{"compound": "monoclinic Fe₃NiSb₇As", "space_group": "Pm", "method": "PET-OMat-S (machine-learned potential)", "conventional cell volume (12 atoms) [Å³]": 241.0}
{"compound": "anhydrite II (anhydrous calcium sulfate)", "method": "SevenNet-0 (machine-learned potential)", "conventional cell volume (24 atoms) [Å³]": 317.0}
{"compound": "tetragonal BaAgTeF", "space_group": "P4/nmm", "method": "PET-OMAD-S (machine-learned potential)", "unit-cell volume (8 atoms) [Å³]": 192.3}
{"compound": "orthorhombic MgCd₃SeTe₃", "space_group": "Amm2", "method": "r²SCAN", "cell volume [Å³]": 531.0, "number of formula units Z": 2}
{"compound": "monoclinic K₂Pu₃O₆", "space_group": "C2/m", "method": "r²SCAN+U", "cell volume [Å³]": 415.8, "number of atoms in the cell": 22}
{"compound": "cubic MgZrFe₄", "space_group": "F4̄3m", "method": "r²SCAN", "volume of the unit cell [Å³]": 346.8, "number of atoms in the cell": 24}
{"compound": "tetragonal silicon(IV) oxide (SiO₂)", "space_group": "I4̄2d", "method": "PET-MAD-S 1.6+D3(BJ) (machine-learned potential)", "conventional cell volume (Z = 4) [Å³]": 175.3}
{"compound": "orthorhombic iridium monoboride (IrB)", "space_group": "Cmcm", "method": "HSE06", "cell volume V (Z = 4) [Å³]": 89.34}
{"compound": "monoclinic ScPdIn₂", "space_group": "C2/m", "method": "r²SCAN", "unit cell volume (Z = 4) [Å³]": 323.5, "volume per atom [Å³]": 20.22}
{"compound": "monoclinic Pr₂Co₂Al", "space_group": "C2/c", "method": "r²SCAN", "volume of the unit cell (20 atoms) [Å³]": 414.2, "volume per atom [Å³]": 20.71}
{"compound": "DyGa2", "space_group": "P6/mmm", "method": "r²SCAN", "unit cell volume [Å³]": 61.89, "number of formula units Z": 1}
{"compound": "monoclinic HfTi₃Si₂Ge₂", "space_group": "Pm", "method": "PW91", "volume of the conventional unit cell [Å³]": 130.0, "number of formula units Z": 1}